Computed values

We ran r2SCAN meta-GGA on hexagonal BaIn4Mg6 (P-6m2) and found that its worst-axis resistivity scaling figure of merit ρ_0 × λ is 28.7 ×10⁻¹⁶ Ω m².
When orthorhombic AlIr2Sr2 (Immm) is calculated with r2SCAN meta-GGA, the worst-axis resistivity scaling figure of merit ρ_0 × λ is 38.7 ×10⁻¹⁶ Ω m².
We ran r2SCAN meta-GGA on tetragonal Rh2Si2Sm (I4/mmm) and found that its worst-axis resistivity scaling figure of merit ρ_0 × λ is 19.0 ×10⁻¹⁶ Ω m².
When tetragonal BaPdSb2Zn (P4/nmm) is calculated with r2SCAN+rVV10, the worst-axis resistivity scaling figure of merit ρ_0 × λ is 55.8 ×10⁻¹⁶ Ω m².
We ran r2SCAN meta-GGA on Hf2Au3 (P4/nmm) and found that its worst-axis resistivity scaling figure of merit ρ_0 × λ is 171 ×10⁻¹⁶ Ω m².
We ran r2SCAN meta-GGA on monoclinic CoLa8Pt2 (C2/m) and found that its worst-axis resistivity scaling figure of merit ρ_0 × λ is 37.5 ×10⁻¹⁶ Ω m² and its spin polarization of the current is 17 %.
When orthorhombic AlHo2 (Pnma) is calculated with r2SCAN meta-GGA, the worst-axis resistivity scaling figure of merit ρ_0 × λ is 30.9 ×10⁻¹⁶ Ω m².
We ran r2SCAN meta-GGA on tetragonal Co4YZn8 (I4/mmm) and found that its worst-axis resistivity scaling figure of merit ρ_0 × λ is 25.2 ×10⁻¹⁶ Ω m² and its spin polarization of the current is 49 %.